{"formula": "Hf3Ti3Mo2WCu3", "sg": "No. 44", "xc": "DFT-r2SCAN", "unit cell volume [Å³]": 388.7, "number of atoms in the cell": 24}
{"formula": "alpha-cristobalite GeO2", "sg": "No. 92", "xc": "RPBE", "unit-cell volume [Å³]": 194.8, "number of atoms in the cell": 12}
{"formula": "DyFe4Al8", "sg": "No. 139", "xc": "DFT-r2SCAN", "unit cell volume (26 atoms) [Å³]": 377.5}
{"formula": "KMgAgSe2", "sg": "No. 13", "xc": "DFT-r2SCAN", "unit cell volume (10 atoms) [Å³]": 277.5, "volume per atom [Å³]": 27.75}
{"formula": "Ir3Ga", "sg": "No. 221", "xc": "rev-vdW-DF2", "unit-cell volume [Å³]": 57.71, "number of atoms in the cell": 4}
{"formula": "SbAsSSe2", "sg": "No. 12", "xc": "HSE06+D3(BJ)", "unit-cell volume [Å³]": 459.3, "number of formula units Z": 4, "volume per atom [Å³]": 22.96}
{"formula": "HfTiO4", "sg": "I41/amd", "xc": "DFT-PBEsol", "conventional cell volume (24 atoms) [Å³]": 287.3}
{"formula": "La2HfO5", "sg": "No. 11", "xc": "DFT-PBE", "unit-cell volume [Å³]": 264.8, "number of atoms in the cell": 16, "volume per atom [Å³]": 16.55}
{"formula": "ScMg2In", "sg": "No. 38", "xc": "DFT-r2SCAN", "unit cell volume (Z = 4) [Å³]": 353.8}
{"formula": "Rh2AgSn", "sg": "No. 225", "xc": "r2SCAN-L", "unit cell volume (16 atoms) [Å³]": 259.4}
{"formula": "HfS2", "sg": "No. 194", "xc": "vdW-DF2", "volume of the unit cell (6 atoms) [Å³]": 145.6}
{"formula": "MgN6", "sg": "No. 70", "xc": "DFT-r2SCAN", "remark": "doubtful: two programs disagree under PBEsol", "unit cell volume [Å³]": 961.8, "number of atoms in the cell": 56, "volume per atom [Å³]": 17.17}